crystal  symmetry  case  theory  E$_{f}$(q = +1, E$_{F}$ = E$_{VBM}$) [eV]  E$_{f}$(q = 0, E$_{F}$ = E$_{VBM}$) [eV]  E$_{f}$(q = -1, E$_{F}$ = E$_{VBM}$) [eV]
MgHg3Se4  P-43m  F on Se's site, in the growth that favours it most  r²SCAN+rVV10 with HSE06 band edges  0.89  1.65  2.97
KPS$_{4}$Sn  P2$_{1}$/c  In$_{\mathrm{Sn}}$ center, under the most favorable growth conditions for the defect  r²SCAN with HSE06 band edges  -0.34  1.05  2.15